compound; symmetry; case; method; remark; result
barium lanthanum platinum oxide (BaLa2PtO5); P4/mbm; -; r²SCAN; -; "number of 5d electrons per platinum atom in filled states 8.3; mean energy of the filled platinum 5d states measured from the valence band edge -2.56 eV; number of 2p electrons per oxygen atom in filled states 4.9; mean energy of the filled oxygen 2p states measured from the valence band edge -2.97 eV"
titanium niobium indium nitride (Ti3NbIn2N2); P3m1; double counting: fixed, bands: r2scan, kelvin: 600; r2SCAN+DMFT at 600 K with a fixed double counting, paramagnetic; -; "E_g (DMFT, paramagnetic) 0.0 eV; DMFT mass enhancement 1/Z 1.18"
Zn2SeS; P-4m2; -; HSE06; -; calculated band gap 2.8 eV
calcium copper silicide (Ca2Cu3Si); Cm; -; r²SCAN; -; K_0 64 GPa
Ta0.72Zr0.28Ox glass; -; -; r2SCAN+rVV10; "a learned potential made the glass; this method failed its lab check; its conductivities tend to be low"; "harmonic (Allen-Feldman) thermal conductivity at 100 K 0.387 W m-1 K-1; harmonic (Allen-Feldman) thermal conductivity at 150 K 0.526 W m-1 K-1; harmonic (Allen-Feldman) thermal conductivity at 200 K 0.626 W m-1 K-1; harmonic (Allen-Feldman) thermal conductivity at 250 K 0.700 W m-1 K-1; harmonic (Allen-Feldman) thermal conductivity at 400 K 0.825 W m-1 K-1; harmonic (Allen-Feldman) thermal conductivity at 500 K 0.866 W m-1 K-1"
SrPbSSe; P4/mmm; -; PBEsol; -; E_f -1.3 eV/atom
Rh6IrZn; P4/mmm; -; r²SCAN; -; "electronic density of states N(E_F) with SO coupling 0.87 per eV per atom; cohesive energy with SOC 5.03 eV/atom"
FeCoIr2Be2Si2; P-4m2; -; r²SCAN; -; "reflectivity (450 nm) 43 %; reflectivity (550 nm) 45 %; reflectivity (633 nm) 46 %; reflectivity (650 nm) 46 %"